Simulation summary

Crystal; Space group; Case; Method; Remark; Result
Ti2Fe3P2; R3m; -; PET-OMat-S (machine-learned potential); -; lowest optical phonon at the zone centre (negative if imaginary) 175.8 cm⁻¹
Gd3RhAu2In3; P-62m; -; r2SCAN; -; "field gradient Vzz (In) -2.55 ×10²¹ V/m²; field gradient's asymmetry (In) 0.51; quadrupole coupling size (In) 47.6 MHz; highest NQR line (In) 7.77 MHz"
orthorhombic CaSe2O5; Pbca, #61; O interstitial; DD-RSH-CAM; -; "transition level above valence band (+2/+1) 0.38 eV; transition level below conduction band (+2/+1) 6.20 eV; transition level above valence band (+1/0) 2.13 eV; transition level below conduction band (+1/0) 4.46 eV; transition level above valence band (0/-1) 2.57 eV; transition level below conduction band (0/-1) 4.01 eV"
monoclinic Mg2TiNb2In; Cm, #8; superlattice, 2/2 stacking; v2-sregTM; -; density of states within about 0.4 eV of the Fermi level 0.804 states/eV per atom
CsAgTe; P-6m2; -; HSE06; -; theoretical band gap 1.4 eV
tetragonal In2SiTe; I-42d, #122; 600 K; r2SCAN+rVV10; -; "lattice thermal conductivity 2.6 W/(m K); isotopically pure lattice thermal conductivity 2.6 W/(m K); lattice thermal conductivity in 100 nm grains 1.7 W/(m K); lattice thermal diffusivity 2.0 mm²/s; isochoric heat capacity 1.29 MJ/(m³ K); heat capacity weighted anharmonic linewidth percent of frequency 2.1"
triclinic Hg2SiSeS3; P1, #1; -; r2SCAN; -; static dielectric constant 16
orthorhombic LaTiAsO2; Cmcm, #63; -; r2SCAN + SOC; The undoped crystal's own electrons and holes change the coefficient by 10 μV/K or more up to 10¹⁹ per cm³ at 300 K, up to 10²⁰ at 600 K and up to 10²⁰ at 900 K, and the second set's often at heavier doping and lower temperature too. Those values, of which some even have their sign reversed, hang on the overlap, and on giving electrons and holes the same relaxation time. r2SCAN can close a real gap. HSE06 gives these bands a gap of 0.04 eV; "undoped Seebeck coefficient (c, 300 K) -13 μV/K; undoped Seebeck coefficient (c, 600 K) 4 μV/K; undoped Seebeck coefficient (c, 900 K) 13 μV/K"
BaB2PbO6; R-3; -; MACE-MPA-0 (machine-learned potential); -; lowest optical phonon at the zone centre (negative if imaginary) 67.48 cm⁻¹
monoclinic BeZnS2; Cm, #8; (010) slab, 3.6 Å thin film; r2SCAN+D4; -; surface electron affinity 2.5 eV
orthorhombic CoFeF4; Pnc2, #30; -; r2SCAN+U; -; "field gradient Vzz (Co) 8.89 ×10²¹ V/m²; field gradient's asymmetry (Co) 0.61; quadrupole coupling size (Co) 90.2 MHz; highest NQR line (Co) 18.6 MHz; field gradient Vzz (Fe) 20.1 ×10²¹ V/m²; field gradient's asymmetry (Fe) 0.10"
monoclinic Sc6TeSe3; P21/m, #11; -; r2SCAN; -; "magnetisation 0.041 T; spin polarisation at Fermi level 17 %"